Hf1 O4 Si1 in I4_1/amd / r2SCAN / cell volume (Z = 4) 258.7 Å³ / volume per atom 10.78 Å³
N1 Na1 Sn1 in P6_3mc / r2SCAN+rVV10 / cell volume (Z = 2) 104.2 Å³
Ge3 Nb5 in P6_3/mcm / r2SCAN / cell volume (16 atoms) 270.7 Å³ / volume per atom 16.92 Å³
ScIn4N5 in I-4m2 / PBEsol / cell volume 304.9 Å³ / number of formula units Z 2 / volume per atom 15.24 Å³
Au4 Hf8 K1 Os6 in P4/mmm / r2SCAN / cell volume (19 atoms) 386.5 Å³
Ga1 Pt4 Sc5 in P4/mmm / PET-MAD-S 1.6 (machine-learned potential) / cell volume 178.5 Å³ / number of formula units Z 1
Cd1 Se2 Sn4 Te3 in R3m / r2SCAN / cell volume (hexagonal axes) 885.8 Å³ / number of formula units Z 3
Cl3 Li1 Sn1 in P1 / MACE-MPA-0 (machine-learned potential) / cell volume 150.2 Å³ / number of atoms in the cell 5
YNi2Zn in R-3m / r2SCAN-L / cell volume (hexagonal axes) 198.2 Å³ / number of formula units Z 3 / volume per atom 16.51 Å³
CuBiO2 in C2/m / PBEsol+U / cell volume (16 atoms) 268.7 Å³
Hf2 Ir5 Ni1 in P4/mmm / r2SCAN / cell volume 119.4 Å³ / number of formula units Z 1 / volume per atom 14.93 Å³
Br2 F4 Mo1 Rb2 in I4/mmm / r2SCAN+rVV10 / cell volume (Z = 2) 407.0 Å³
Nb1 Se8 Ta1 W2 in Pmm2 / GFN1-xTB (tight binding) / cell volume 221.4 Å³ / number of formula units Z 1
L10 NiPt in P4/mmm / MEAM (force field) / cell volume (Z = 1) 25.99 Å³
BaCaZr2O6 in I-42m / rigid-ion Morse (force field) / cell volume 280.6 Å³ / number of formula units Z 2
Na2CuBi in Cmcm / r2SCAN / cell volume (16 atoms) 409.2 Å³